Computed values

We ran r²SCAN on Sc2Zr3NbN6 in C2/m and found that its mean atoms-in-molecules (AIM) basin volume for Sc is 8.7 Å^3, its mean atoms-in-molecules (AIM) basin volume for Zr is 11.1 Å^3, its mean atoms-in-molecules (AIM) basin volume for Nb is 12.4 Å^3 and its mean atoms-in-molecules (AIM) basin volume for N is 12.6 Å^3.
When Ag3ReBr2Cl6 in C2/m, monoclinic is calculated with r2SCAN+rVV10, the mean atoms-in-molecules (AIM) basin volume for Ag is 19.5 Å^3, the mean atoms-in-molecules (AIM) basin volume for Re is 13.0 Å^3, the mean atoms-in-molecules (AIM) basin volume for Br is 32.6 Å^3 and the mean atoms-in-molecules (AIM) basin volume for Cl is 25.5 Å^3.
When Na3Tm2BiS6 in C2/m, monoclinic is calculated with r²SCAN, the mean atoms-in-molecules (AIM) basin volume for Na is 9.4 Å^3, the mean atoms-in-molecules (AIM) basin volume for Tm is 14.4 Å^3, the mean atoms-in-molecules (AIM) basin volume for Bi is 21.2 Å^3 and the mean atoms-in-molecules (AIM) basin volume for S is 32.1 Å^3.
When Sc2MnPd5 in Pbam, orthorhombic is calculated with r²SCAN, the mean atoms-in-molecules (AIM) basin volume for Sc is 10.0 Å^3, the mean atoms-in-molecules (AIM) basin volume for Mn is 12.2 Å^3 and the mean atoms-in-molecules (AIM) basin volume for Pd is 19.0 Å^3.
We ran r2SCAN+U on Sr2CeTaO6 in P2_1/c, monoclinic and found that its mean atoms-in-molecules (AIM) basin volume for Sr is 16.8 Å^3, its mean atoms-in-molecules (AIM) basin volume for Ce is 17.4 Å^3, its mean atoms-in-molecules (AIM) basin volume for Ta is 9.0 Å^3 and its mean atoms-in-molecules (AIM) basin volume for O is 14.8 Å^3.
We ran r2SCAN+rVV10 on Y3ScTe4 in Cmmm, orthorhombic and found that its mean atoms-in-molecules (AIM) basin volume for Y is 17.1 Å^3, its mean atoms-in-molecules (AIM) basin volume for Sc is 13.2 Å^3 and its mean atoms-in-molecules (AIM) basin volume for Te is 39.9 Å^3.
We ran r²SCAN on Zr5BN4 in I4/m, tetragonal and found that its mean atoms-in-molecules (AIM) basin volume for Zr is 11.7 Å^3, its mean atoms-in-molecules (AIM) basin volume for B is 15.1 Å^3 and its mean atoms-in-molecules (AIM) basin volume for N is 13.0 Å^3.
We ran r²SCAN on BaPd2In in R-3m, rhombohedral and found that its mean atoms-in-molecules (AIM) basin volume for Ba is 29.2 Å^3, its mean atoms-in-molecules (AIM) basin volume for Pd is 25.3 Å^3 and its mean atoms-in-molecules (AIM) basin volume for In is 24.1 Å^3.
When BaCuSi2P3 in P2_1/m, monoclinic is calculated with r²SCAN, the mean atoms-in-molecules (AIM) basin volume for Ba is 27.4 Å^3, the mean atoms-in-molecules (AIM) basin volume for Cu is 14.4 Å^3, the mean atoms-in-molecules (AIM) basin volume for Si is 10.8 Å^3 and the mean atoms-in-molecules (AIM) basin volume for P is 29.8 Å^3.
We ran r²SCAN on Sc4Mg3 in I4/mmm, tetragonal and found that its mean atoms-in-molecules (AIM) basin volume for Sc is 20.0 Å^3 and its mean atoms-in-molecules (AIM) basin volume for Mg is 26.4 Å^3.
When YBiOSe2 in P4/nmm, tetragonal is calculated with r2SCAN+rVV10, the mean atoms-in-molecules (AIM) basin volume for Y is 14.1 Å^3, the mean atoms-in-molecules (AIM) basin volume for Bi is 23.8 Å^3, the mean atoms-in-molecules (AIM) basin volume for O is 12.9 Å^3 and the mean atoms-in-molecules (AIM) basin volume for Se is 32.9 Å^3.
When Y6Rh2C in P2_1/c, monoclinic is calculated with r²SCAN, the mean atoms-in-molecules (AIM) basin volume for Y is 20.1 Å^3, the mean atoms-in-molecules (AIM) basin volume for Rh is 39.4 Å^3 and the mean atoms-in-molecules (AIM) basin volume for C is 19.3 Å^3.
When Y2ZrSe5 in Cmcm, orthorhombic is calculated with r2SCAN+rVV10, the mean atoms-in-molecules (AIM) basin volume for Y is 15.3 Å^3, the mean atoms-in-molecules (AIM) basin volume for Zr is 14.1 Å^3 and the mean atoms-in-molecules (AIM) basin volume for Se is 38.1 Å^3.
When La2Ni4ZnSn3 in P-4m2, tetragonal is calculated with r²SCAN, the mean atoms-in-molecules (AIM) basin volume for La is 22.2 Å^3, the mean atoms-in-molecules (AIM) basin volume for Ni is 16.7 Å^3, the mean atoms-in-molecules (AIM) basin volume for Zn is 16.4 Å^3 and the mean atoms-in-molecules (AIM) basin volume for Sn is 22.8 Å^3.
When Sc2Te3 in Fddd, orthorhombic is calculated with r2SCAN+rVV10, the mean atoms-in-molecules (AIM) basin volume for Sc is 11.7 Å^3 and the mean atoms-in-molecules (AIM) basin volume for Te is 41.7 Å^3.
When La3Au3Zn8 in C2/m, monoclinic is calculated with r²SCAN, the mean atoms-in-molecules (AIM) basin volume for La is 21.9 Å^3, the mean atoms-in-molecules (AIM) basin volume for Au is 25.7 Å^3 and the mean atoms-in-molecules (AIM) basin volume for Zn is 16.6 Å^3.
We ran r²SCAN on Zr2TcPd in Fm-3m, cubic and found that its mean atoms-in-molecules (AIM) basin volume for Zr is 13.9 Å^3, its mean atoms-in-molecules (AIM) basin volume for Tc is 23.2 Å^3 and its mean atoms-in-molecules (AIM) basin volume for Pd is 21.0 Å^3.
When YRhIrGa2 in I-4m2, tetragonal is calculated with r²SCAN, the mean atoms-in-molecules (AIM) basin volume for Y is 15.5 Å^3, the mean atoms-in-molecules (AIM) basin volume for Rh is 19.7 Å^3, the mean atoms-in-molecules (AIM) basin volume for Ir is 23.0 Å^3 and the mean atoms-in-molecules (AIM) basin volume for Ga is 15.1 Å^3.
When C14H20N4S in P2_1, monoclinic is calculated with r2SCAN+rVV10, the mean atoms-in-molecules (AIM) basin volume for C is 8.9 Å^3, the mean atoms-in-molecules (AIM) basin volume for H is 6.5 Å^3, the mean atoms-in-molecules (AIM) basin volume for N is 12.5 Å^3 and the mean atoms-in-molecules (AIM) basin volume for S is 32.3 Å^3.
When Ti2Zn2Al7 in C2/m, monoclinic is calculated with r²SCAN, the mean atoms-in-molecules (AIM) basin volume for Ti is 12.0 Å^3, the mean atoms-in-molecules (AIM) basin volume for Zn is 19.7 Å^3 and the mean atoms-in-molecules (AIM) basin volume for Al is 16.4 Å^3.
We ran r²SCAN on La7IrPt4 in Cm and found that its mean atoms-in-molecules (AIM) basin volume for La is 25.3 Å^3, its mean atoms-in-molecules (AIM) basin volume for Ir is 33.8 Å^3 and its mean atoms-in-molecules (AIM) basin volume for Pt is 35.7 Å^3.
We ran r²SCAN on MnAs2 in C2/m, monoclinic and found that its mean atoms-in-molecules (AIM) basin volume for Mn is 10.9 Å^3 and its mean atoms-in-molecules (AIM) basin volume for As is 20.0 Å^3.
We ran r²SCAN on WMoSn in I4/mmm, tetragonal and found that its mean atoms-in-molecules (AIM) basin volume for W is 16.1 Å^3, its mean atoms-in-molecules (AIM) basin volume for Mo is 16.2 Å^3 and its mean atoms-in-molecules (AIM) basin volume for Sn is 23.8 Å^3.
We ran r²SCAN on Ti6Bi2N in P-3m1, trigonal and found that its mean atoms-in-molecules (AIM) basin volume for Ti is 13.1 Å^3, its mean atoms-in-molecules (AIM) basin volume for Bi is 30.3 Å^3 and its mean atoms-in-molecules (AIM) basin volume for N is 11.5 Å^3.